tetragonal Tl₂HgGeTe₄ (space group I-42m) | HSE | calculated smallest direct gap: 0.69 eV
rhombohedral BiScO₃ (space group R-3) | r²SCAN | calculated smallest direct gap: 2.78 eV
KAs2BrCl6 (space group Cmcm) | HSE | calculated smallest direct gap: 3.68 eV
NbOBr2 (space group C2) | HSE | calculated smallest direct gap: 1.95 eV
PdGeTeO6 (space group C2) | HSE | calculated smallest direct gap: 2.33 eV
orthorhombic ordered Cs₀.₂Li₀.₈Br₀.₂Cl₀.₈ (space group Amm2) | HSE | calculated smallest direct gap: 5.90 eV
SrZnNF (space group P4/nmm) | HSE | calculated smallest direct gap: 2.51 eV
rhombohedral Cs₂AgAu (space group R-3m) | r2SCAN+rVV10 | calculated smallest direct gap: 1.19 eV
triclinic NaCa₄As₃ (space group P1) | HSE | calculated smallest direct gap: 1.33 eV
Li3Y2As2P (space group R3m) | HSE | calculated smallest direct gap: 1.37 eV
ZrBr3 (space group C2/m) | optB86b-vdW | calculated smallest direct gap: 0.44 eV
AlN | HSE | calculated smallest direct gap: 5.62 eV | calculated density: 3.28 g/cm³ | energy relative to competing phases: -1506 meV/atom; vs measured: band gap 6.28 eV (hexagonal, 0 K), density 3.255 g/cm³ (hexagonal, 298 K)